Simulation summary

tetragonal HfSiS (001) grown on tetragonal AlInP2 (100) [zincblende (110)], fit 2 / r²SCAN+rVV10 (remark: this method failed a lab check: work of separation) / work of separation: 0.269 J/m²
trigonal Li3CmBi2 [P-3m1] / DFT (r2SCAN) / interband onset: 0.78 eV / sunlight absorbed by an opaque piece: 58 % / daylight through a 10 nm film: 30 % / width of hyperbolic range: 0.00 eV / mean interband ε2 from 800 to 2500 nm: 6.1
In7P2As4Sb [R3m], neutral Sb-on-As antisite (site 3 of 4), 42-atom cell / DFT (r2SCAN) / mean outward shift of the defect site's first shell of neighbours: 0.132 Å / largest shift of a host atom: 0.143 Å
KGaAl2Br8 [R-3] / r²SCAN+rVV10 / electrons per atom (filled shells, Br 4p): 5.4 / band centre from the valence band top (filled shells, Br 4p): -1.94 eV
KSc2F7 [Cmmm], interstitial H, in the growth that favours it most / r²SCAN with HSE06 band edges / formation energy with Fermi level at valence band top (charge +1): -3.61 eV / formation energy with Fermi level at valence band top (charge 0): 3.15 eV / formation energy with Fermi level at valence band top (charge -1): 8.14 eV
orthorhombic Al1 Mg1 Pd1 [Pbcm] / DFT (r2SCAN) / field gradient Vzz (Mg): -1.06 ×10²¹ V/m² / field gradient's asymmetry (Mg): 0.68 / quadrupole coupling size (Mg): 5.09 MHz / highest NQR line (Mg): 1.42 MHz / field gradient Vzz (Pd): 3.53 ×10²¹ V/m² / field gradient's asymmetry (Pd): 0.35
CuAu-ordered GaAs0.5P0.5 [P-4m2] / HSE06 with spin–orbit coupling / undoped Seebeck coefficient (c, 900 K): -261 μV/K
interface between amorphous B0.8Y0.2O1.5 and gallium nitride / r²SCAN with hybrid band edges (remark: a learned potential made the glass) / hole barrier: 1.48 eV
tetragonal Be1 I4 Li2(100) surface [I-42m] / r²SCAN+rVV10 / surface energy: 0.23 J/m2
monoclinic As1 Se3 Tl1 [P21] / r²SCAN+rVV10 / bulk modulus: 22 GPa
trigonal Mn4 Nb2 O9 [P-3c1], at 300 K / r²SCAN+U / frequency below which heat is carried (50%): 64 cm-1 / frequency below which heat is carried (90%): 159 cm-1
stibnite Sb2S3 [Pnma], sheet, 1 layer / DFT (LDA) / cleavage energy: 0.57 J/m2
Ba2CuS2Br2 [I4/mmm] / rev-vdW-DF2 / energy of formation: -1.72 eV/atom
orthorhombic C2H8N2O3Pt [P212121] / r²SCAN+rVV10 / energy above hull: 135 meV/atom / cohesive energy: 4.22 eV/atom / density: 3.66 g/cm³ / formation energy with spin-orbit coupling: -0.567 eV/atom
orthorhombic C3 S1 Zr4 [Cmmm] / DFT (r2SCAN) / density: 6.300 g/cm³ / mean distance to the nearest neighbour: 2.363 Å / lattice constant a: 6.927 Å / lattice constant b: 9.700 Å / lattice constant c: 3.397 Å / mean distance from Zr to its 6 nearest neighbours: 2.429 Å
tetragonal Pt1 Ru1 [P4/mmm] / AM05 / lowest optical phonon at the zone centre (negative if imaginary): 163.7 cm⁻¹